Computed values

r2SCAN predicts that CaAlSi (space group P63/mmc) has a volume of the unit cell (Z = 2) of 134.1 Å³.